{"formula": "platinum tin germanide Pt5SnGe", "sg": "P4/mmm", "xc": "r2SCAN meta-GGA", "Pt 5d partial density of states at the Fermi level per eV per Pt atom": 0.12, "Sn 5s partial density of states at the Fermi level per eV per Sn atom": 0.036, "Sn 5p partial density of states at the Fermi level per eV per Sn atom": 0.12, "Ge 4s partial density of states at the Fermi level per eV per Ge atom": 0.007, "Ge 4p partial density of states at the Fermi level per eV per Ge atom": 0.038}
{"formula": "Mg4Ag2In5", "sg": "P2/m", "xc": "r2SCAN meta-GGA", "interband ε2 at 3 eV": 6.6, "interband ε2 at 5 eV": 1.6}
{"formula": "VP2O7", "sg": "Fdd2", "xc": "r2SCAN+U", "dNN(P–O) [angstrom]": 1.48, "dNN(V–O) [angstrom]": 1.58}
{"formula": "scandium aluminum nitride ScAl3N4", "sg": "Cm", "case": "Al_{Sc}", "xc": "r2SCAN with HSE06 band edges", "remark": "further charges may be stable; Its formation energy is below zero at every Fermi level, so either the crystal takes up this defect in bulk, or a competing phase that would limit it isn't listed", "unpaired electron count at charge +1": 1, "unpaired electron count at charge 0": 0.00}
{"formula": "lithium copper iron oxide Li3CuFe2O6", "sg": "C2/m", "xc": "r2SCAN+U", "shear modulus of elasticity [GPa]": 78, "tensile modulus [GPa]": 196}
{"formula": "BaRu(AsO4)2", "sg": "P-3", "xc": "HSE06 hybrid DFT", "calculated band gap Eg [eV]": 1.93}
{"formula": "LaBS3", "sg": "Pna2_1", "xc": "r2SCAN meta-GGA", "atomic volume [Å³/atom]": 21.3}
{"formula": "indium gallium oxide InGaO3", "sg": "R-3", "xc": "the study of doping limits (r2SCAN, against HSE06's band edges)", "p-type doping limit above the VBM [eV]": 1.36, "n-type doping limit below the CBM [eV]": -1.11}
{"formula": "CuGaCr4S8", "sg": "F-43m", "xc": "r2SCAN meta-GGA", "rms vibrational amplitude of copper along a single axis at T = 0 K [angstrom]": 0.048, "rms vibrational amplitude of gallium along a single axis at T = 0 K [angstrom]": 0.040, "rms vibrational amplitude of chromium along a single axis at T = 0 K [angstrom]": 0.041, "rms vibrational amplitude of sulfur along a single axis at T = 0 K [angstrom]": 0.047}
{"formula": "CdSnPSb", "sg": "I2_12_12_1", "case": "Fe_{Sn}, 1 out of 8", "xc": "r2SCAN meta-GGA", "net magnetic moment of the simulation cell (spin only) [μ_B]": 4.073, "maximum spin magnetic moment on a single atom [μ_B]": 3.358}
{"formula": "C8H24F6N7NiP", "sg": "P-1", "case": "(010) surface plane, 2 H termination above H and C3H", "xc": "r2SCAN+rVV10", "outward relaxation of surface H atoms relative to the slab center [angstrom]": 0.00}
{"formula": "ScTiAs", "sg": "P4/nmm", "xc": "r2SCAN+rVV10", "incompressibility [GPa]": 117}
{"formula": "thallium gallium oxide Tl3Ga5O12", "sg": "Cm", "xc": "r2SCAN+rVV10", "atomic volume [Å³/atom]": 12.6}
{"formula": "zinc-blende InP", "sg": "F-43m", "case": "Mg on In's site next to P on In's site", "xc": "HSE06 hybrid DFT", "remark": "shallow levels aren't counted", "highest thermodynamically stable charge state [e]": 1, "lowest stable q [e]": -1}
{"formula": "cesium tin iodide CsSnI3", "sg": "I4/mcm", "xc": "SCAN+rVV10", "calculated Eg (direct) [eV]": 0.452}
{"formula": "TiAl on top of BeTe(001)", "xc": "r2SCAN meta-GGA", "specific interface energy γi [J/m²]": 0.72}
{"formula": "intermetallic NbFeCoZn", "sg": "F-43m", "xc": "r2SCAN with spin–orbit coupling", "orbital moment of Fe for c-axis magnetisation [μ_B]": 0.050, "orbital moment of Co for c-axis magnetisation [μ_B]": 0.061, "Co orbital magnetic moment (spin quantization axis along a) [μ_B]": 0.055}
{"formula": "lithium tungsten fluoride LiWF6", "sg": "P-1", "xc": "r2SCAN+U", "electric field gradient (EFG) Vzz at lithium nuclei [×10²¹ V/m²]": 0.025, "electric field gradient asymmetry η at the lithium nucleus": 0.58, "magnitude of CQ(Li) [MHz]": 0.024, "Li NQR frequency ν_NQR (highest line) [MHz]": 0.013, "electric field gradient (EFG) Vzz at tungsten nuclei [×10²¹ V/m²]": -29.8, "electric field gradient asymmetry η at the tungsten nucleus": 0.34}
{"formula": "Y4SiPS2", "sg": "P2/m", "xc": "r2SCAN meta-GGA", "atomic volume [Å³/atom]": 22.8}
{"formula": "Ge-III", "xc": "r2SCAN with spin–orbit coupling", "remark": "The undoped crystal's own electrons and holes change the coefficient by 10 μV/K or more up to 10¹⁸ per cm³ at 600 K and up to 10¹⁹ at 900 K, and the second set's often at heavier doping and lower temperature too. Those values hang on the gap, and on giving electrons and holes the same relaxation time. r2SCAN usually makes a gap too narrow. HSE06 gives these bands a gap of 0.93 eV", "Seebeck coefficient at zero doping and T = 600 K [μV/K]": -258, "Seebeck coefficient at zero doping and T = 900 K [μV/K]": -194}
{"formula": "cadmium aluminum sulfide CdAl2S4", "sg": "I-4", "case": "constrained to the CdAl2Se4 lattice", "xc": "DFT (PBEsol)", "frequency of the lowest Γ-point optical mode (negative values denote imaginary frequencies) [1/cm]": 85.20, "mean high-frequency relative permittivity": 4.948, "orientationally averaged refractive index in the long-wavelength limit": 2.224, "Δn (ne − no)": -0.021}
{"formula": "KSbB2O6", "sg": "Cc", "case": "p-type transport", "xc": "HSE06 with spin–orbit coupling", "thermopower at 900 K for a doping level of 1e+18 cm⁻³ [μV/K]": 801, "thermopower at 900 K for a doping level of 1e+19 cm⁻³ [μV/K]": 602, "thermopower at 900 K for a doping level of 1e+20 cm⁻³ [μV/K]": 404, "thermopower at 900 K for a doping level of 1e+21 cm⁻³ [μV/K]": 204}
{"formula": "C30H44N2O4", "sg": "P-1", "xc": "r2SCAN+rVV10", "enthalpy of formation [eV per atom]": -0.16}
{"formula": "Sb3Te2S2", "sg": "C2/m", "xc": "r2SCAN+rVV10", "enthalpy of formation [eV per atom]": -0.10}